Computed values

formula, space group, case, functional, remark, result, experimental value
CrGeTe3, R-3, -, hybrid DFT (HSE06), -, calculated Eg 0.83 eV, "band gap = 0.6 eV (indirect, approximate)"
FrAgAu2S2, #12, -, hybrid DFT (HSE06), -, calculated Eg (direct) 2.51 eV; calculated Eg (with SOC) 2.23 eV; calculated direct band gap with SOC 2.40 eV, -
LiBaNpTe3, #63, -, r2SCAN+rVV10, -, magnitude of e²qQ/h at the Ba site 18.1 MHz; highest Ba NQR frequency 9.48 MHz, -
NaTlO2, #166, -, DFT (r2SCAN), -, avg. Bader charge (Na) 0.87 e; avg. Bader charge (Tl) 1.51 e; avg. Bader charge (O) -1.19 e, -
aluminium nitride (AlN), #160, -, DFT (r2SCAN), signs depend on the cell's orientation, r22^el -0.01 pm/V, -
CoPd3, #194, -, DFT (r2SCAN), -, avg. Bader charge (Co) 0.58 e; avg. Bader charge (Pd) -0.19 e, -
ottemannite ditin trisulfide, #62, -, r2SCAN+rVV10, -, bulk elastic modulus 30 GPa, -
2H-tungsten(IV) selenide, #194, "interstitial F atom (F_i), under the most favorable growth conditions for the defect", r2SCAN+rVV10 with HSE06 band edges, -, formation energy in the +1 charge state with the Fermi level at the valence band maximum 2.73 eV; formation energy in the 0 charge state with the Fermi level at the valence band maximum 2.25 eV; formation energy in the -1 charge state with the Fermi level at the valence band maximum 2.34 eV, -
SnSc2Se4, #166, -, DFT (LDA), -, electron effective mass 1.17 m_e, -
Ca5Ag2Au, #140, -, DFT (r2SCAN), -, T_lum (film thickness 10 nm) 49 %; spectral width of the indefinite-permittivity range 0.00 eV; average interband contribution to Im(ε) in the 800–2500 nm range 37, -
Sc5Se3, Pnma, (021) surface, DFT (r2SCAN), -, surface energy σ 0.79 J/m², -
W2O3I4, #12, -, r2SCAN+D4, the magnetic order is undecided, net magnetization 0.05 μB per atom, -
ScCu5, #191, -, DFT (r2SCAN), -, Sc 3d electron count per atom (filled states) 1.8; band center ε_3d − EF of occupied Sc states -2.35 eV; Cu 3d electron count per atom (filled states) 9.8; band center ε_3d − EF of occupied Cu states -3.27 eV, -
ZnIn2Se4, P-42m, -, r2SCAN+rVV10, -, Pugh's ratio B/G 1.98; longitudinal sound velocity vL 3.64 km/s; transverse sound velocity 2.00 km/s; mean acoustic wave velocity 2.23 km/s; ΘD 222 K; lower limit of lattice thermal conductivity 0.47 W m⁻¹ K⁻¹, -
KNdTe4, #125, -, r2SCAN+rVV10, -, root-mean-square displacement of K along one axis at 298 K 0.155 Å; root-mean-square displacement of Nd along one axis at 298 K 0.110 Å; root-mean-square displacement of Te along one axis at 298 K 0.120 Å, -
ML α-In2Se3 (octahedral In down) contacted by Rh(111), -, -, r2SCAN+rVV10 with HSE06 band edges, "this method failed a lab check: a barrier's change between two contacts, against spectra", Ec − EF at the interface -0.318 eV; EF − Ev at the interface 1.856 eV, -
Co3TeO8, #166, -, r2SCAN+U+rVV10, -, N(EF) including spin-orbit coupling 0.04 per eV per atom, -
CoPt(101) on top of BaSe(100), -, -, r2SCAN+rVV10, -, smallest cross-interface atomic separation 2.66 Å; interface dipole potential step ΔV 2.28 eV, -
PtSe2(0001) contact to InGaN2(010) [wurtzite (10-10)], -, -, r2SCAN+rVV10 with HSE06 band edges, this method failed a lab check: a barrier's change between two metals on one substrate, Ec − EF at the interface 0.592 eV; EF − Ev at the interface 1.00 eV, -
RaU2O7, #141, -, DFT (r2SCAN), -, U 6d electron count per atom (filled states) 1.7; VBM-referenced center of mass of the occupied U 6d partial DOS -3.23 eV; U 5f electron count per atom (filled states) 2.6; VBM-referenced center of mass of the occupied U 5f partial DOS -1.67 eV; O 2p electron count per atom (filled states) 4.5; VBM-referenced center of mass of the occupied O 2p partial DOS -2.17 eV, -
yttrium vanadate (YVO4), #141, under 6 GPa pressure, HSE06+BSE, -, ground-state direct-exciton binding energy 0.982 eV; n_BSE(589 nm) 2.130, "YVO4 (zircon type, I41/amd) at ambient pressure: refractive index = 1.98 (at 589 nm, synthetic)"
SrGe4Se4S, Immm, -, DFT (r2SCAN), doubtful, hole effective mass (harmonic mean over directions) 0.108 m_e, -
CoAu6, #166, -, PET-OMat-S (machine-learned potential), -, formation energy from the elements 0.09 eV/atom, -
Li8Sb2S, #71, -, DFT (r2SCAN), -, formation energy from the elements -0.90 eV/atom, -